Simulation summary

Task: estimate the LDA (VWN) result for VAu₄ (I4/mmm) (-1.5% equibiaxial strain in (001)).
Answer: electronic density of states near the Fermi level (within about 0.2 eV) 0.624 states/eV per atom

Q: What does HSEsol give for a Ca₄S₃(112̄0) slab (R3̄m) (9.9-Å-thick slab)?
A: The electronic density of states near the Fermi level (within about 0.2 eV) is 0.223 states/eV per atom.

Q: What does LDA give for Rh₂ZnGa (P4/mmm)?
A: The electronic density of states near the Fermi level (within about 0.2 eV) is 0.267 states/eV per atom and the average vF is 7.311 10⁵ m/s.

Q: What does r²SCAN give for CuTi₂Sb₃ (P4̄m2)?
A: The electronic density of states near the Fermi level (within about 0.2 eV) is 0.708 states/eV per atom, the Voigt–Reuss–Hill shear modulus is 54.88 GPa, the isotropic Young's modulus in the Voigt–Reuss–Hill (VRH) scheme is 139.2 GPa, the stiffness matrix element C11 is 164.4 GPa, the stiffness matrix element C12 is 78.96 GPa and the stiffness matrix element C13 is 61.53 GPa.

Task: estimate the OFR2 result for Ca₅Au₄Cd (P4/mmm) (remark: doubtful).
Answer: electronic density of states near the Fermi level (within about 0.2 eV) 0.667 states/eV per atom

Task: estimate the r²SCAN result for a La₂Pt₃PdSn₂(112̄0) slab (P3m1) (11.5-Å-thick slab).
Answer: electronic density of states near the Fermi level (within about 0.2 eV) 0.645 states/eV per atom

Task: estimate the LDA result for In2GaTe2Se (P-3m1) (remark: doubtful).
Answer: electronic density of states near the Fermi level (within about 0.2 eV) 0.383 states/eV per atom

Q: What does GGA-PBEsol give for ordered Hf₁.₅Ti₀.₅Ge (Fmm2)?
A: The electronic density of states near the Fermi level (within about 0.2 eV) is 0.432 states/eV per atom.

Q: What does HSE give for Si₂Al (P4/mmm) (in the Ga₂Al lattice)?
A: The electronic density of states near the Fermi level (within about 0.2 eV) is 0.425 states/eV per atom.

Q: What does HSE give for TiVS₂Te₂ (P6̄m2) (in the TiMoS₂Te₂ lattice)?
A: The electronic density of states near the Fermi level (within about 0.2 eV) is 0.324 states/eV per atom, the spin polarization ratio near the Fermi energy is -79.99 % and the maximum atom-resolved spin moment is 1.538 μ_B.

Q: What does GGA-PBEsol give for a MnAu₃(0001) slab (P6₃/mmc) (9.4-Å-thick slab) (remark: not the ground state; doubtful)?
A: The electronic density of states near the Fermi level (within about 0.2 eV) is 0.575 states/eV per atom and the spin polarization ratio near the Fermi energy is -24.67 %.

Task: estimate the LDA+SOC result for MoPt2Ag (P4/mmm).
Answer: electronic density of states near the Fermi level (within about 0.2 eV) 0.539 states/eV per atom